DFT results

We ran DFT-HSE06 on Zr3MoRu2 (P4/mmm) and found that its unit-cell volume is 105.1 Å³ and its number of formula units Z is 1. When CsCl-type BeNi is calculated with DFT-PBE, the unit-cell volume (2 atoms) is 17.80 Å³. We ran DFT-r2SCAN on LuHf2TaO8 (P2/c) and found that its unit-cell volume is 275.8 Å³ and its number of atoms in the cell is 24. When trigonal ordered In0.75Al0.25As (P3m1, No. 156) is calculated with r2SCAN+D3(BJ)-ATM, the unit-cell volume (8 atoms) is 213.6 Å³ and the volume per atom is 26.70 Å³. We ran r2SCAN+rVV10 on orthorhombic BaPt4GaGe (Cmmm, No. 65) and found that its unit-cell volume is 508.8 Å³ and its number of formula units Z is 4. We ran DFT-PBEsol on orthorhombic MnPtNi6 (Pmm2, No. 25) and found that its unit-cell volume (Z = 1) is 90.38 Å³. We ran DFT-r2SCAN on tetragonal Co2Ga3 (P-4c2, No. 116) and found that its unit-cell volume (20 atoms) is 270.0 Å³. We ran r2SCAN+D4 on matlockite-type bismuth oxyiodide and found that its unit-cell volume is 149.3 Å³ and its number of formula units Z is 2.